TaNb2VO10 (Pm) was studied in r2SCAN meta-GGA, where its unit cell volume equals 185.5 Å³ and its number of formula units Z equals 1.
Ca$_2$Pd$_2$GaSn$_3$ intermetallic (Cm) was studied in r2SCAN meta-GGA, where its unit cell volume equals 353.8 Å³, its number of atoms in the cell equals 16 and its volume per atom equals 22.11 Å³.
bcc Ti was studied in EAM (force field), where its unit cell volume equals 33.62 Å³ and its number of atoms in the cell equals 2.
MgZnPbSnSe$_4$ (P2/m) was studied in DFT (PBEsol), where its cell volume V (Z = 1) equals 186.3 Å³.
EuIrGe3 (I4mm) was studied in DFT (PBEsol), where its unit cell volume equals 192.5 Å³ and its number of atoms in the cell equals 10.
Within DFT (PBEsol), the tungsten rhenium oxide WReO$_6$ (P4/mbm) is found to have a unit cell volume of 215.8 Å³ and a number of formula units Z of 2.
LaGdO$_2$Cl$_2$ (P4mm) was studied in r2SCAN meta-GGA, where its volume of the unit cell (Z = 1) equals 111.3 Å³ and its volume per atom equals 18.55 Å³.
NiPdO4 (P21/c) was studied in r2SCAN+rVV10, where its unit cell volume (Z = 4) equals 235.9 Å³.
the cobalt nickel silicide CoNiSi (F$\bar{4}$3m) was studied in PET-OMat-S (machine-learned potential), where its volume of the conventional unit cell (12 atoms) equals 153.9 Å³.
Within MACE-MPA-0+D3(BJ) (machine-learned potential), In$_8$TeS$_2$Se$_5$ (Pm) is found to have a volume of the conventional unit cell of 479.1 Å³ and a number of formula units Z of 1.
CuPtAl$_2$ intermetallic (Cmmm) was studied in HSE06 hybrid DFT, where its unit cell volume equals 110.5 Å³ and its number of atoms in the cell equals 8.
ZrRhCuIn intermetallic (F$\bar{4}$3m) was studied in PET-OMat-S (machine-learned potential), where its volume of the unit cell (Z = 4) equals 273.8 Å³ and its volume per atom equals 17.11 Å³.
NbIr$_2$Pt intermetallic (P4/mmm) was studied in HISS, where its volume of the unit cell (4 atoms) equals 58.83 Å³.
CuCN (P6mm) was studied in SCAN+rVV10, where its unit-cell volume (Z = 1) equals 43.39 Å³.
Within r2SCAN+rVV10, Dion–Jacobson CsLaTa$_2$O$_7$ is found to have a unit cell volume (11 atoms) of 170.5 Å³.
Tl2Sr(SeO4)2 (R-3m) was studied in r2SCAN meta-GGA, where its volume of the unit cell (hexagonal axes) equals 637.7 Å³, its number of formula units Z equals 3 and its volume per atom equals 16.35 Å³.